Computed values

At the r2SCAN+rVV10 level, trigonal calcium magnesium antimonide CaMg2Sb2 (P-3m1) (at 300 K) shows a grain-interior phonon thermal conductivity parallel to a at 100 nm grain size of 3.8 W/(m·K), a single-grain lattice thermal conductivity κ_l (b axis, 100 nm grain) of 3.8 W/(m·K) and a lattice contribution to the thermal conductivity along c within one grain of size 100 nm of 3.0 W/(m·K). According to r2SCAN+U, rhombohedral bismuth iron scandium oxide BiFe2ScO6 (R3) (at 300 K) has a grain-interior phonon thermal conductivity parallel to a at 100 nm grain size of 2.7 W/(m·K), a single-grain lattice thermal conductivity κ_l (b axis, 100 nm grain) of 2.7 W/(m·K) and a lattice contribution to the thermal conductivity along c within one grain of size 100 nm of 2.4 W/(m·K). At the r2SCAN level, Y2RuO6 (P21/c) (at 600 K) shows a grain-interior phonon thermal conductivity parallel to a at 100 nm grain size of 1.6 W/(m·K), a single-grain lattice thermal conductivity κ_l (b axis, 100 nm grain) of 1.8 W/(m·K) and a lattice contribution to the thermal conductivity along c within one grain of size 100 nm of 1.4 W/(m·K). According to r2SCAN, orthorhombic Rb2LiPO4 (Cmc21) (at 300 K) has a grain-interior phonon thermal conductivity parallel to a at 100 nm grain size of 1.6 W/(m·K), a single-grain lattice thermal conductivity κ_l (b axis, 100 nm grain) of 0.77 W/(m·K) and a lattice contribution to the thermal conductivity along c within one grain of size 100 nm of 1.0 W/(m·K). According to r2SCAN, hexagonal LaPO4 (lanthanum phosphate) (P6222) (at 300 K) has a grain-interior phonon thermal conductivity parallel to a at 100 nm grain size of 2.5 W/(m·K), a single-grain lattice thermal conductivity κ_l (b axis, 100 nm grain) of 2.5 W/(m·K) and a lattice contribution to the thermal conductivity along c within one grain of size 100 nm of 4.2 W/(m·K). At the r2SCAN+rVV10 level, monoclinic Ba2GaGeN (P21/m) (at 300 K) shows a grain-interior phonon thermal conductivity parallel to a at 100 nm grain size of 1.4 W/(m·K), a single-grain lattice thermal conductivity κ_l (b axis, 100 nm grain) of 2.9 W/(m·K) and a lattice contribution to the thermal conductivity along c within one grain of size 100 nm of 1.3 W/(m·K). According to r2SCAN+rVV10, InGeTe3 (P-31m) (at 300 K) has a grain-interior phonon thermal conductivity parallel to a at 100 nm grain size of 1.6 W/(m·K), a single-grain lattice thermal conductivity κ_l (b axis, 100 nm grain) of 1.6 W/(m·K) and a lattice contribution to the thermal conductivity along c within one grain of size 100 nm of 0.41 W/(m·K). According to r2SCAN, triclinic Sc4Zr3O12 (scandium zirconate) (P-1) (at 300 K) has a grain-interior phonon thermal conductivity parallel to a at 100 nm grain size of 2.5 W/(m·K), a single-grain lattice thermal conductivity κ_l (b axis, 100 nm grain) of 2.7 W/(m·K) and a lattice contribution to the thermal conductivity along c within one grain of size 100 nm of 2.6 W/(m·K). According to r2SCAN, monoclinic lanthanum hafnium oxide La2HfO5 (C2/c) (at 300 K) has a grain-interior phonon thermal conductivity parallel to a at 100 nm grain size of 2.1 W/(m·K), a single-grain lattice thermal conductivity κ_l (b axis, 100 nm grain) of 2.2 W/(m·K) and a lattice contribution to the thermal conductivity along c within one grain of size 100 nm of 2.4 W/(m·K). At the r2SCAN level, SrRuSbO6 (P312) (at 600 K) shows a grain-interior phonon thermal conductivity parallel to a at 100 nm grain size of 3.9 W/(m·K), a single-grain lattice thermal conductivity κ_l (b axis, 100 nm grain) of 3.9 W/(m·K) and a lattice contribution to the thermal conductivity along c within one grain of size 100 nm of 1.7 W/(m·K). At the r2SCAN+rVV10 level, rhombohedral InSbTe2 (R3m) (at 300 K) shows a grain-interior phonon thermal conductivity parallel to a at 100 nm grain size of 0.69 W/(m·K), a single-grain lattice thermal conductivity κ_l (b axis, 100 nm grain) of 0.69 W/(m·K) and a lattice contribution to the thermal conductivity along c within one grain of size 100 nm of 0.34 W/(m·K). According to r2SCAN+rVV10, orthorhombic cesium platinum sulfide Cs2Pt3S4 (Fmmm) (at 300 K) has a grain-interior phonon thermal conductivity parallel to a at 100 nm grain size of 4.1 W/(m·K), a single-grain lattice thermal conductivity κ_l (b axis, 100 nm grain) of 3.6 W/(m·K) and a lattice contribution to the thermal conductivity along c within one grain of size 100 nm of 0.43 W/(m·K). At the r2SCAN level, trigonal BaRhSbO6 (P312) (at 600 K) shows a grain-interior phonon thermal conductivity parallel to a at 100 nm grain size of 2.6 W/(m·K), a single-grain lattice thermal conductivity κ_l (b axis, 100 nm grain) of 2.6 W/(m·K) and a lattice contribution to the thermal conductivity along c within one grain of size 100 nm of 1.2 W/(m·K). At the r2SCAN level, monoclinic SrCaGaGeN (P21/m) (at 300 K) shows a grain-interior phonon thermal conductivity parallel to a at 100 nm grain size of 2.3 W/(m·K), a single-grain lattice thermal conductivity κ_l (b axis, 100 nm grain) of 3.7 W/(m·K) and a lattice contribution to the thermal conductivity along c within one grain of size 100 nm of 1.5 W/(m·K). According to r2SCAN, monoclinic SrCuP2O7 (P21/c) (at 300 K) has a grain-interior phonon thermal conductivity parallel to a at 100 nm grain size of 1.6 W/(m·K), a single-grain lattice thermal conductivity κ_l (b axis, 100 nm grain) of 2.1 W/(m·K) and a lattice contribution to the thermal conductivity along c within one grain of size 100 nm of 2.1 W/(m·K). At the r2SCAN level, tetragonal Cu2BeSiS4 (I-42m) (at 600 K) shows a grain-interior phonon thermal conductivity parallel to a at 100 nm grain size of 3.2 W/(m·K), a single-grain lattice thermal conductivity κ_l (b axis, 100 nm grain) of 3.2 W/(m·K) and a lattice contribution to the thermal conductivity along c within one grain of size 100 nm of 2.0 W/(m·K). According to r2SCAN, high-temperature clinoenstatite (MgSiO3) (C2/c) (at 300 K) has a grain-interior phonon thermal conductivity parallel to a at 100 nm grain size of 4.8 W/(m·K), a single-grain lattice thermal conductivity κ_l (b axis, 100 nm grain) of 3.9 W/(m·K) and a lattice contribution to the thermal conductivity along c within one grain of size 100 nm of 8.7 W/(m·K). At the r2SCAN+U level, orthorhombic iron aluminum titanium oxide FeAlTiO5 (Cmc21) (at 600 K) shows a grain-interior phonon thermal conductivity parallel to a at 100 nm grain size of 4.0 W/(m·K), a single-grain lattice thermal conductivity κ_l (b axis, 100 nm grain) of 3.5 W/(m·K) and a lattice contribution to the thermal conductivity along c within one grain of size 100 nm of 3.9 W/(m·K). According to r2SCAN+rVV10, monoclinic Ag2Al2Te3S (C2) (at 300 K) has a grain-interior phonon thermal conductivity parallel to a at 100 nm grain size of 0.70 W/(m·K), a single-grain lattice thermal conductivity κ_l (b axis, 100 nm grain) of 0.71 W/(m·K) and a lattice contribution to the thermal conductivity along c within one grain of size 100 nm of 0.66 W/(m·K). At the r2SCAN+U level, FeBO3 (Pnma) (at 300 K) shows a grain-interior phonon thermal conductivity parallel to a at 100 nm grain size of 7.6 W/(m·K), a single-grain lattice thermal conductivity κ_l (b axis, 100 nm grain) of 7.9 W/(m·K) and a lattice contribution to the thermal conductivity along c within one grain of size 100 nm of 7.1 W/(m·K). At the r2SCAN+rVV10 level, trigonal Cs-Rb-K-Bi compound Cs3RbK2Bi2 (P3m1) (at 300 K) shows a grain-interior phonon thermal conductivity parallel to a at 100 nm grain size of 0.34 W/(m·K), a single-grain lattice thermal conductivity κ_l (b axis, 100 nm grain) of 0.34 W/(m·K) and a lattice contribution to the thermal conductivity along c within one grain of size 100 nm of 0.38 W/(m·K). At the r2SCAN level, monoclinic potassium zinc oxide K2Zn3O4 (C2/c) (at 300 K) shows a grain-interior phonon thermal conductivity parallel to a at 100 nm grain size of 1.8 W/(m·K), a single-grain lattice thermal conductivity κ_l (b axis, 100 nm grain) of 1.9 W/(m·K) and a lattice contribution to the thermal conductivity along c within one grain of size 100 nm of 2.9 W/(m·K). According to r2SCAN, tetragonal BaMnPF (P4/nmm) (at 300 K) has a grain-interior phonon thermal conductivity parallel to a at 100 nm grain size of 5.4 W/(m·K), a single-grain lattice thermal conductivity κ_l (b axis, 100 nm grain) of 5.4 W/(m·K) and a lattice contribution to the thermal conductivity along c within one grain of size 100 nm of 2.2 W/(m·K). According to r2SCAN, tetragonal CaSiP2 (P41212) (at 300 K) has a grain-interior phonon thermal conductivity parallel to a at 100 nm grain size of 1.7 W/(m·K), a single-grain lattice thermal conductivity κ_l (b axis, 100 nm grain) of 1.7 W/(m·K) and a lattice contribution to the thermal conductivity along c within one grain of size 100 nm of 1.2 W/(m·K).